Compound; Space group; Method; Result
monoclinic K₃HoBi₂Se₆; C2/m; r2SCAN+rVV10; "unit-cell volume 704.9 Å³; number of atoms in the cell 24"
orthorhombic Ti₃WPd₂; Cmmm; PBEsol; "unit cell volume 183.1 Å³; number of formula units Z 2"
rhombohedral Mn₄O₃S₃; R32; PBE; "volume of the unit cell (hexagonal axes) 396.3 Å³; number of atoms in the cell 30"
cubic MgZn₃Se₄; P-43m; PBEsol; "unit cell volume 185.8 Å³; number of formula units Z 1; volume per atom 23.22 Å³"
C22H24S2; P-1; PET-OMAD-S+D3(BJ) (machine-learned potential); cell volume V (Z = 1) 421.0 Å³
2H-copper gallium oxide; P6₃/mmc; vdW-DF-cx; "unit-cell volume 89.17 Å³; number of atoms in the cell 8"
B2 TiRh; -; MACE-MPA-0 (machine-learned potential); cell volume V (Z = 1) 30.06 Å³
Na4Sn3S8; C2/c; r2SCAN; "volume of the unit cell (60 atoms) 1468 Å³; volume per atom 24.46 Å³"